Computed values

| Compound | Symmetry | Case | Method | Result |
|---|---|---|---|---|
| La2AlSi3 | Imm2, #44 | - | DFT (r2SCAN) | line resistivity at 8 nm linewidth and 300 K (square cross-section, r2SCAN with any spin-orbit coupling correction) 29.4 μΩ-cm; r2SCAN Drude scattering time τ of electrons at room temperature, including any SOC correction 14.2 fs; r2SCAN Ziman electron-phonon resistivity at 77 K, SOC-corrected where applicable 2.90 μΩ-cm; unscreened plasma frequency (r2SCAN, spin-orbit corrected where applicable) 3.92 eV; temperature coefficient of the phonon-limited resistivity at room temperature (r2SCAN, with any spin-orbit correction) 0.384 % per K; r2SCAN electrical resistivity anisotropy ratio (max/min, including any SOC correction) 1.76 |
| Cu3Ga | Pm-3m, #221 | spin-orbit: if heavy | DFT (r2SCAN) | line resistivity at 8 nm linewidth and 300 K (square cross-section, r2SCAN with any spin-orbit coupling correction) 13.0 μΩ-cm |
| La3Ni4P4 | Immm, #71 | - | DFT (r2SCAN) | line resistivity at 8 nm linewidth and 300 K (square cross-section, r2SCAN with any spin-orbit coupling correction) 93.4 μΩ-cm; r2SCAN Drude scattering time τ of electrons at room temperature, including any SOC correction 6.3 fs; phonon-limited electrical resistivity at 77 K from the Ziman formula 29.56 μΩ-cm; unscreened plasma frequency (r2SCAN, spin-orbit corrected where applicable) 2.38 eV; temperature coefficient of the phonon-limited resistivity at room temperature (r2SCAN, with any spin-orbit correction) 0.345 % per K; r2SCAN electrical resistivity anisotropy ratio (max/min, including any SOC correction) 5.32 |
| Ti2VC3 | P-3m1, #164 | spin-orbit: if heavy | DFT (r2SCAN) | line resistivity at 8 nm linewidth and 300 K (square cross-section, r2SCAN with any spin-orbit coupling correction) 46.6 μΩ-cm |
| Cs2Cl | P-3m1, #164 | spin-orbit: if heavy | DFT (r2SCAN) | line resistivity at 8 nm linewidth and 300 K (square cross-section, r2SCAN with any spin-orbit coupling correction) 37.8 μΩ-cm |
| Rh4Be3Al | Im-3m, #229 | spin-orbit: if heavy | DFT (r2SCAN) | line resistivity at 8 nm linewidth and 300 K (square cross-section, r2SCAN with any spin-orbit coupling correction) 12.9 μΩ-cm |